Calculated properties

1. tetragonal Mn$_{5}$MgS$_{8}$ (space group I-4m2): r²SCAN plasma frequency 1.59 eV, rms Fermi velocity 2.43 ×10⁵ m/s, resistivity times mean free path 51.2 ×10⁻¹⁶ Ω m², lowest plasma frequency 1.46 eV, highest plasma frequency 1.65 eV, resistivity times mean free path along best axis 47.5 ×10⁻¹⁶ Ω m²
2. tetragonal In$_{7}$PtBa$_{2}$ (space group P-4m2): r²SCAN plasma frequency 4.21 eV, rms Fermi velocity 7.04 ×10⁵ m/s, resistivity times mean free path 21.1 ×10⁻¹⁶ Ω m², lowest plasma frequency 2.92 eV, highest plasma frequency 4.73 eV, resistivity times mean free path along best axis 16.9 ×10⁻¹⁶ Ω m²
3. tetragonal Pd$_{6}$TaSc (space group P4/mmm): r²SCAN plasma frequency 2.30 eV, rms Fermi velocity 3.69 ×10⁵ m/s, resistivity times mean free path 42.5 ×10⁻¹⁶ Ω m², lowest plasma frequency 2.08 eV, highest plasma frequency 2.40 eV, resistivity times mean free path along best axis 36.4 ×10⁻¹⁶ Ω m²
4. TiNb2B6 (space group P6/mmm): r²SCAN plasma frequency 6.84 eV, rms Fermi velocity 8.10 ×10⁵ m/s, resistivity times mean free path 8.82 ×10⁻¹⁶ Ω m², lowest plasma frequency 6.71 eV, highest plasma frequency 6.90 eV, resistivity times mean free path along best axis 8.68 ×10⁻¹⁶ Ω m²
5. GdRh2In (space group P4/mmm): r²SCAN plasma frequency 2.78 eV, rms Fermi velocity 5.59 ×10⁵ m/s, resistivity times mean free path 37.9 ×10⁻¹⁶ Ω m², lowest plasma frequency 2.61 eV, highest plasma frequency 3.11 eV, resistivity times mean free path along best axis 28.2 ×10⁻¹⁶ Ω m²
6. cubic BeRu$_{2}$W (space group Fm-3m): r²SCAN plasma frequency 2.61 eV, rms Fermi velocity 5.81 ×10⁵ m/s, resistivity times mean free path 42.2 ×10⁻¹⁶ Ω m²
7. monoclinic Hf$_{2}$CrNa$_{2}$Te$_{6}$ (space group C2/m): r²SCAN+rVV10 plasma frequency 0.67 eV, rms Fermi velocity 2.16 ×10⁵ m/s, resistivity times mean free path 267 ×10⁻¹⁶ Ω m², lowest plasma frequency 0.37 eV, highest plasma frequency 0.88 eV, resistivity times mean free path along best axis 167 ×10⁻¹⁶ Ω m²
8. MoNiB2 (space group P21/m): r²SCAN plasma frequency 4.15 eV, rms Fermi velocity 4.95 ×10⁵ m/s, resistivity times mean free path 14.9 ×10⁻¹⁶ Ω m², lowest plasma frequency 3.37 eV, highest plasma frequency 5.22 eV, resistivity times mean free path along best axis 10.7 ×10⁻¹⁶ Ω m²
9. tetragonal InCu$_{2}$Y$_{5}$ (space group I4/mcm): r²SCAN plasma frequency 2.17 eV, rms Fermi velocity 2.08 ×10⁵ m/s, resistivity times mean free path 23.8 ×10⁻¹⁶ Ω m², lowest plasma frequency 2.16 eV, highest plasma frequency 2.18 eV, resistivity times mean free path along best axis 23.8 ×10⁻¹⁶ Ω m²
10. Ta4BP (space group P4/mcc): r²SCAN plasma frequency 3.64 eV, rms Fermi velocity 4.93 ×10⁵ m/s, resistivity times mean free path 19.7 ×10⁻¹⁶ Ω m², lowest plasma frequency 3.24 eV, highest plasma frequency 4.32 eV, resistivity times mean free path along best axis 15.6 ×10⁻¹⁶ Ω m²
11. tetragonal RhCoW$_{2}$ (space group I4/mmm): r²SCAN plasma frequency 5.69 eV, rms Fermi velocity 5.82 ×10⁵ m/s, resistivity times mean free path 9.96 ×10⁻¹⁶ Ω m², lowest plasma frequency 4.55 eV, highest plasma frequency 6.18 eV, resistivity times mean free path along best axis 8.42 ×10⁻¹⁶ Ω m²
12. orthorhombic Ni$_{2}$YSi (space group Pnma): r²SCAN plasma frequency 2.37 eV, rms Fermi velocity 2.59 ×10⁵ m/s, resistivity times mean free path 25.2 ×10⁻¹⁶ Ω m², lowest plasma frequency 1.68 eV, highest plasma frequency 3.13 eV, resistivity times mean free path along best axis 14.9 ×10⁻¹⁶ Ω m²
13. monoclinic Pt$_{2}$K$_{3}$RbAs$_{2}$ (space group Pm): r²SCAN+rVV10 plasma frequency 2.00 eV, rms Fermi velocity 3.91 ×10⁵ m/s, resistivity times mean free path 51.7 ×10⁻¹⁶ Ω m², lowest plasma frequency 0.45 eV, highest plasma frequency 3.34 eV, resistivity times mean free path along best axis 18.8 ×10⁻¹⁶ Ω m²
14. rhombohedral ZnPtPdY (space group R3m): r²SCAN plasma frequency 5.02 eV, rms Fermi velocity 6.60 ×10⁵ m/s, resistivity times mean free path 13.9 ×10⁻¹⁶ Ω m², lowest plasma frequency 3.70 eV, highest plasma frequency 5.57 eV, resistivity times mean free path along best axis 11.6 ×10⁻¹⁶ Ω m²
15. Mg3HfPd12 (space group P4/mmm): r²SCAN plasma frequency 4.21 eV, rms Fermi velocity 3.57 ×10⁵ m/s, resistivity times mean free path 12.9 ×10⁻¹⁶ Ω m², lowest plasma frequency 3.46 eV, highest plasma frequency 4.54 eV, resistivity times mean free path along best axis 11.1 ×10⁻¹⁶ Ω m²
16. monoclinic Pt$_{2}$Rh$_{6}$Mo (space group C2/m): r²SCAN plasma frequency 4.57 eV, rms Fermi velocity 3.38 ×10⁵ m/s, resistivity times mean free path 8.96 ×10⁻¹⁶ Ω m², lowest plasma frequency 4.44 eV, highest plasma frequency 4.72 eV, resistivity times mean free path along best axis 8.45 ×10⁻¹⁶ Ω m²
17. AgAu2Sn4 (space group C2/m): r²SCAN plasma frequency 6.11 eV, rms Fermi velocity 9.80 ×10⁵ m/s, resistivity times mean free path 13.7 ×10⁻¹⁶ Ω m², lowest plasma frequency 4.80 eV, highest plasma frequency 7.13 eV, resistivity times mean free path along best axis 10.7 ×10⁻¹⁶ Ω m²
18. orthorhombic AlCo$_{6}$Fe$_{5}$ (space group Immm): r²SCAN plasma frequency 5.93 eV, rms Fermi velocity 9.04 ×10⁵ m/s, resistivity times mean free path 13.7 ×10⁻¹⁶ Ω m², lowest plasma frequency 5.79 eV, highest plasma frequency 6.08 eV, resistivity times mean free path along best axis 13.0 ×10⁻¹⁶ Ω m²
19. Zr2NbIn (space group P4/mmm): r²SCAN plasma frequency 4.26 eV, rms Fermi velocity 4.16 ×10⁵ m/s, resistivity times mean free path 11.8 ×10⁻¹⁶ Ω m², lowest plasma frequency 2.63 eV, highest plasma frequency 4.88 eV, resistivity times mean free path along best axis 9.11 ×10⁻¹⁶ Ω m²
20. tetragonal ordered RhIn$_{0.2}$Ga$_{0.8}$ (space group P4/mmm): r²SCAN plasma frequency 4.79 eV, rms Fermi velocity 6.94 ×10⁵ m/s, resistivity times mean free path 17.3 ×10⁻¹⁶ Ω m², lowest plasma frequency 4.65 eV, highest plasma frequency 4.85 eV, resistivity times mean free path along best axis 17.1 ×10⁻¹⁶ Ω m²
21. Ba3Pt2Sn3 (space group Cmcm): r²SCAN plasma frequency 2.74 eV, rms Fermi velocity 4.15 ×10⁵ m/s, resistivity times mean free path 29.2 ×10⁻¹⁶ Ω m², lowest plasma frequency 1.70 eV, highest plasma frequency 3.56 eV, resistivity times mean free path along best axis 17.2 ×10⁻¹⁶ Ω m²
22. hexagonal SnGa$_{5}$Ba$_{5}$ (space group P-6m2): r²SCAN plasma frequency 2.41 eV, rms Fermi velocity 3.85 ×10⁵ m/s, resistivity times mean free path 36.0 ×10⁻¹⁶ Ω m², lowest plasma frequency 2.19 eV, highest plasma frequency 2.51 eV, resistivity times mean free path along best axis 34.1 ×10⁻¹⁶ Ω m²
23. tetragonal Ni$_{2}$Mn$_{3}$ (space group P4/mmm): r²SCAN plasma frequency 4.45 eV, rms Fermi velocity 5.00 ×10⁵ m/s, resistivity times mean free path 14.4 ×10⁻¹⁶ Ω m², lowest plasma frequency 3.91 eV, highest plasma frequency 4.69 eV, resistivity times mean free path along best axis 12.5 ×10⁻¹⁶ Ω m²
24. tetragonal Pd$_{9}$SrSb$_{2}$ (space group I4$_{1}$/amd): r²SCAN plasma frequency 3.10 eV, rms Fermi velocity 4.07 ×10⁵ m/s, resistivity times mean free path 23.2 ×10⁻¹⁶ Ω m², lowest plasma frequency 2.51 eV, highest plasma frequency 4.02 eV, resistivity times mean free path along best axis 14.8 ×10⁻¹⁶ Ω m²